ZrNiSn half-Heusler
functional: DFT-r2SCAN
C11: 257 GPa
C12: 69.5 GPa
C44: 73.4 GPa

NbW3Co8 (P-4m2)
functional: DFT-r2SCAN
a-axis lattice constant: 4.730 Å
lattice constant c: 6.703 Å
density: 12.35 g/cc
average nearest-neighbor distance: 2.486 Å

YCo5P3 (Cmcm)
functional: DFT-r2SCAN
orbital-resolved DOS at EF for Y 4d (eV⁻¹ per Y atom): 0.29
orbital-resolved DOS at EF for Co 3d (eV⁻¹ per Co atom): 0.51
orbital-resolved DOS at EF for P 3p (eV⁻¹ per P atom): 0.15

CaLu2S4 (Pnma)
functional: DFT-r2SCAN
G: 38.7 GPa
modulus of elasticity: 98.2 GPa
Poisson's ratio ν: 0.27
density: 5.45 g/cc
modulus of hydrostatic compression: 70.7 GPa
Ranganathan–Ostoja-Starzewski anisotropy index: 0.37
measured: density 5.43 g/cm³ (Yb3S4 type, X-ray density, X-ray diffraction)

Pd3Al2 (I4/mmm)
functional: DFT-HSE06
remark: without LO-TO splitting
ω_max(Γ): 292 cm-1

CaZnOS (P6_3mc), S_O center
functional: r2SCAN with HSE06 band edges
no. of unpaired e⁻ (charge +1): 1
no. of unpaired e⁻ (charge 0): 0.00

Cs2Ni2RhS4 (Fmmm)
functional: r2SCAN+rVV10
cesium 5p occupation number per atom: 6.0
band center ε_5p − EF of occupied Cs states: -9.24 eV
nickel 3d occupation number per atom: 8.7
band center ε_3d − EF of occupied Ni states: -2.08 eV
rhodium 4d occupation number per atom: 8.0
band center ε_4d − EF of occupied Rh states: -2.61 eV

Cr8P5 (Amm2)
functional: DFT-r2SCAN
total magnetic moment per atom: 0.00 μ_B/atom

Ir2PdAl3 (P4/mmm)
functional: DFT-r2SCAN
density of states at the Fermi level with spin-orbit coupling: 0.17 per eV per atom

BaCdPo2 (Pnma)
functional: HSE06+D3
bulk modulus calculated with the HSE06 hybrid functional: 28 GPa
elastic shear modulus μ at the HSE06 level: 12 GPa
elastic modulus E at the HSE06 level: 31 GPa
vm: 1.37 km/s
minimum single-crystal shear modulus G_min: 3.4 GPa

interface between gadolinium and aluminum arsenide (110)
functional: r2SCAN with HSE06 band edges
remark: this method failed a lab check: a barrier's change between two contacts on one III–V crystal; this method failed a lab check: a barrier's change between two nitrides or other such compounds on Si or Ge; 4f levels left out
Schottky barrier to the conduction band: 0.70 eV
Schottky barrier to the valence band: 1.30 eV

Sr2PtNi3Ge4 (C222), Zn substituting for Ni (4-fold site), 1 in 9
functional: DFT-PBEsol
ΔE_sub: 0.17 eV

K2MgGeSe3S (Cm)
functional: DFT-r2SCAN
volume: 26.4 Å³ per atom

NbNi2Pt8 (C2/m)
functional: DFT-r2SCAN
bandgap calculated with spin–orbit coupling (SOC): 0.00 eV

Ba6AgZn2 (Immm)
functional: DFT-r2SCAN
heat of formation: -0.11 eV atom⁻¹

vanadium(110)/bixbyite-type yttrium oxide (110)
functional: r2SCAN+rVV10
remark: this method failed a lab check: a work of adhesion's change between two substrates
work of separation (WoS): 1.72 J/m2
interfacial work of adhesion (bounded above by 2γ of the metal): 1.72 J/m2
equilibrium contact angle: 114 deg

ScHfAg (Cmcm)
functional: DFT-r2SCAN
minimum Sc–Ag interatomic distance: 2.97 Å
minimum Hf–Ag interatomic distance: 3.01 Å

YCoZn (C2/m)
functional: DFT-r2SCAN
G: 28.0 GPa
modulus of elasticity: 75.7 GPa
Poisson's ratio ν: 0.35
density: 6.55 g/cc
modulus of hydrostatic compression: 84.4 GPa
Ranganathan–Ostoja-Starzewski anisotropy index: 0.99

TiTa3N4 (Pm-3m)
functional: DFT-r2SCAN
average volume of titanium atoms by Bader partitioning: 8.2 Å^3
average volume of tantalum atoms by Bader partitioning: 10.8 Å^3
average volume of nitrogen atoms by Bader partitioning: 10.6 Å^3

La2Au3InAl4 (P-4m2)
functional: DFT-r2SCAN
orbital-resolved DOS at EF for La 5d (eV⁻¹ per La atom): 0.74
orbital-resolved DOS at EF for La 4f (eV⁻¹ per La atom): 0.083
orbital-resolved DOS at EF for Au 5d (eV⁻¹ per Au atom): 0.076
orbital-resolved DOS at EF for In 5s (eV⁻¹ per In atom): 0.027
orbital-resolved DOS at EF for In 5p (eV⁻¹ per In atom): 0.21
orbital-resolved DOS at EF for Al 3p (eV⁻¹ per Al atom): 0.28

K2Ge3Te5 (C2/m)
functional: r2SCAN+rVV10 shifted to the HSE06 gap
direct-transition absorption coefficient α(589 nm): 19 per μm
theoretical maximum power conversion efficiency of a 0.5 μm thick solar cell from direct absorption: 4.3 %

CePtCd (P-62m)
functional: DFT-r2SCAN
heat of formation: -0.89 eV atom⁻¹

Mg2Mn2S3Se (Cm), +1% [001] uniaxial strain
functional: MS2
total magnetic moment per atom: 0.00 μ_B/atom

Mg3NF3(100) covered by HoHg(100)
functional: r2SCAN+rVV10 with HSE06 band edges
remark: this method failed a lab check: a barrier's change between two metals on one substrate; 4f levels left out
Schottky barrier to the conduction band: 1.55 eV
Schottky barrier to the valence band: 3.93 eV

InGeSe (R-3m), v_Ge center
functional: r2SCAN+rVV10 with HSE06 band edges
(−1/−2) charge transition level above the VBM: 0.47 eV
(−1/−2) charge transition level below the CBM: 0.28 eV

Ca2PbVCl8 (P2/m)
functional: r2SCAN+U+rVV10
electron mass 5° off the ab-plane normal: 1.9 m_e
electron mass parallel to the b-axis: 5.4 m_e
effective mass mn* for electrons 5° away from the a axis: 14 m_e

HfNi11P (C2/m)
functional: DFT-r2SCAN
net spin moment μS from a spin-orbit calculation: 3.51 μB per formula unit

CoAu2(CN)8·8H2O (P-1)
functional: r2SCAN+rVV10
heat of formation: -0.36 eV atom⁻¹

HgPt2S3 (P-3m1)
functional: DFT-r2SCAN
remark: without scattering by electrons; metallic, and in good metals electrons carry most of the heat; the lattice part leaves out scattering by electrons, so may be too high
κL along a at 300 K (BTE, r2SCAN): 4.10 W m-1 K-1
κL along b at 300 K (r2SCAN, phonon BTE): 4.10 W m-1 K-1
lattice thermal conductivity κL in the c direction at 300 K from the phonon BTE with the r2SCAN functional: 1.43 W m-1 K-1
isotope-pure κph at T = 300 K, averaged over directions (BTE, r2SCAN): 3.24 W m-1 K-1
maximum directional lattice thermal conductivity at 300 K from the Boltzmann transport equation with r2SCAN: 4.10 W m-1 K-1

Ba2SnBiO6 (Fm-3m)
functional: DFT-r2SCAN
average DOS within approximately ±0.2 eV of the Fermi level: 0.110 states/eV per atom

BaAgP (P6_3/mmc), temperature: 600, bands: hse06, carriers: holes, doping: 19
functional: strained cells' levels (r2SCAN, without spin-orbit coupling)
valence-band deformation potential: 3.2 eV

SrB2S4 (P2_1/c), S_B center, 4e site (0.27, 0.73, 0.82)
functional: r2SCAN with HSE06 band edges
remark: further charges may be stable
no. of unpaired e⁻ (charge +3): 0.00
no. of unpaired e⁻ (charge +2): 1
no. of unpaired e⁻ (charge +1): 0.00
no. of unpaired e⁻ (charge 0): 1
no. of unpaired e⁻ (charge -1): 0.00
no. of unpaired e⁻ (charge -3): 0.00